Sc3ZnGa3Ge2 [P-62m], (10-10) surface, 17.6 Å film by DFT (PBEsol) -> density of states within about 0.2 eV of the Fermi level 0.458 states/eV per atom
orthorhombic In2Sn6Sr [Cmmm] by r2SCAN meta-GGA -> permittivity at 633 nm (ε1) -24, permittivity at 633 nm (ε2) 24